First-principles data

At the SevenNet-l3i5 (machine-learned potential) level, TiWC (space group I4$_1$md, tetragonal) (remark: doubtful: it relaxed to a cell whose proportions differ from the given one's by over 8%) shows a unit cell volume of 303.3 Å³ and a number of atoms in the cell of 24.
According to PBEsol, LiZnN (lithium zinc nitride) (space group F-43m, cubic) has a unit cell volume of 114.8 Å³, a number of formula units Z of 4 and a volume per atom of 9.563 Å³.
According to vdW-DF2, ordered Hf$_{0.5}$Zr$_{0.5}$Si$_2$ (space group P-1, triclinic) has a cell volume V (12 atoms) of 213.7 Å³.
At the r²SCAN level, LiAgCl2 (space group I-42d) shows a cell volume (Z = 4) of 371.5 Å³ and a volume per atom of 23.22 Å³.
According to HSE06, RbBaP (space group F-43m, cubic) has a unit-cell volume of 470.9 Å³ and a number of formula units Z of 4.
At the r²SCAN level, LuPdAs (space group Pnma, orthorhombic) shows a cell volume V of 219.8 Å³, a number of atoms in the cell of 12 and a volume per atom of 18.31 Å³.
At the PW91 level, chalcopyrite copper gallium sulfide shows a cell volume V of 309.8 Å³, a number of formula units Z of 4 and a volume per atom of 19.36 Å³.
At the r²SCAN level, CaLaFeSnO$_6$ (space group Pc, monoclinic) shows a unit cell volume of 248.2 Å³ and a number of atoms in the cell of 20.
According to HSE06, ZnPbSn2P3Sb (space group P1) has a volume of the unit cell (Z = 1) of 219.5 Å³.
At the PBEsol level, PbSi5N8 (space group F-43m) shows a volume of the conventional unit cell of 523.2 Å³, a number of atoms in the cell of 56 and a volume per atom of 9.342 Å³.
According to SOGGA, BaSrCa$_6$Se$_8$ (space group Imm2, orthorhombic) has a unit cell volume (32 atoms) of 867.8 Å³ and a volume per atom of 27.12 Å³.
At the rSCAN level, Ni (space group Fm-3m) shows a unit cell volume (4 atoms) of 41.89 Å³.